ZnMoN$_{2}$ (P6$_{3}$mc, hexagonal); DFT-r2SCAN; ratio of bulk modulus to shear modulus: 2.04; longitudinal speed of sound: 7.51 km s⁻¹; transverse speed of sound: 4.09 km s⁻¹; average acoustic velocity: 4.56 km s⁻¹; Debye temperature T$_{D}$: 620 K; minimum lattice thermal conductivity: 1.8 W/m-K
Ba$_{2}$LuO$_{4}$ (I4/mmm, tetragonal); DFT-r2SCAN; elastic shear modulus: 46.7 GPa; elastic modulus: 121 GPa; ν: 0.29; crystal density: 6.96 g/cm3; inverse volume compressibility: 96.8 GPa; Ranganathan–Ostoja-Starzewski anisotropy index: 0.17
LaYCu$_{2}$Si$_{2}$(0001) slab (P$\bar{3}$m1, trigonal), top layer a half-occupied layer of La, then CuSi; DFT-r2SCAN; Δz of surface La (positive away from the slab center): -0.38 Å
Ru$_{4}$Ni$_{5}$ (I4/mmm, tetragonal); DFT-HSE06 (remark: without LO-TO splitting); highest-frequency Γ mode without LO–TO splitting: 275 1/cm
Al6PAs2Sb3 (Cm); DFT-HSE06; average distance between Al and its 4 nearest neighbours: 2.552 Å
Ta$_{2}$NbAu (P4/mmm, tetragonal); DFT-r2SCAN; V/N: 17.8 Å^3/atom
KSeH (R3m); r2SCAN+rVV10; elastic shear modulus: 6.6 GPa; elastic modulus: 17.4 GPa; ν: 0.31; crystal density: 2.65 g/cm3; inverse volume compressibility: 15.2 GPa; Ranganathan–Ostoja-Starzewski anisotropy index: 5.8
Nb12MnAl3 (Pmmm); DFT-r2SCAN; magnetic moment: 0.02 μ_B/atom
ScZn$_{12}$ (I4/mmm, tetragonal); DFT-r2SCAN; wavelength at the reflectance minimum: 660 nm; reflectance R(λ$_{dip}$): 59 %
Sc$_{3}$Rh$_{2}$Pt (P4/mmm, tetragonal); DFT-r2SCAN; V/N: 16.9 Å^3/atom
In$_{5}$P$_{3}$S$_{3}$ (Pmm2, orthorhombic); r2SCAN and r2SCAN+rVV10 (remark: signs depend on the cell's orientation); r$_{51}$: -4.80 pm/V; r$_{13}$: -2.66 pm/V; r$_{23}$: 2.24 pm/V; r$_{42}$: 2.20 pm/V; r$_{33}$: -0.39 pm/V
YAuTe$_{2}$ (Amm2, orthorhombic); r2SCAN+SOC (remark: The undoped crystal's own electrons and holes change the coefficient by 10 μV/K or more up to 10²¹ per cm³ at 300 K, up to 10²¹ at 600 K and up to 10²¹ at 900 K, and the second set's often at heavier doping and lower temperature too. Those values, of which some even have their sign reversed, hang on the overlap, and on giving electrons and holes the same relaxation time. r2SCAN can close a real gap. HSE06 gives these bands no gap); a-axis Seebeck coefficient α$_{a}$ (undoped, T = 300 K): -1 μV/K; a-axis Seebeck coefficient α$_{a}$ (undoped, T = 600 K): -2 μV/K; a-axis Seebeck coefficient α$_{a}$ (undoped, T = 900 K): -4 μV/K; S$_{b}$ (undoped, 300 K): -2 μV/K; S$_{b}$ (undoped, 600 K): -3 μV/K; S$_{b}$ (undoped, 900 K): -4 μV/K
V$_{6}$CrGa (Amm2, orthorhombic); DFT-r2SCAN; plasma frequency: 2.67 eV; √⟨v_F²⟩: 1.79 ×10⁵ m/s; resistivity–mean free path product (ρλ): 13.9 ×10⁻¹⁶ Ω m²; minimum plasma frequency: 2.26 eV; maximum plasma energy ħω_p: 3.34 eV; ρλ product along the best axis: 9.38 ×10⁻¹⁶ Ω m²
ScTiCuGa (P4mm); MACE-MPA-0 (machine-learned potential) (remark: doubtful: it relaxed to a cell whose proportions differ from the given one's by over 8%); min. optical phonon freq. at Γ (imag. as negative): 111.1 1/cm
MgBeS$_{2}$ (I$\bar{4}$2d, tetragonal), hole carriers; r2SCAN+SOC; peak τ-scaled power factor σS²/τ at room temperature under the constraint abs(S) ≥ 100 μV K⁻¹: 19 ×10¹⁰ W/(m K² s)
Sr$_{8}$Sb$_{4}$OF$_{2}$ (I4/mmm, tetragonal); r2SCAN+SOC; a-axis Seebeck coefficient α$_{a}$ (undoped, T = 600 K): -168 μV/K; a-axis Seebeck coefficient α$_{a}$ (undoped, T = 900 K): -126 μV/K; Seebeck tensor component S$_{cc}$ at 600 K without doping: -969 μV/K; Seebeck tensor component S$_{cc}$ at 900 K without doping: -646 μV/K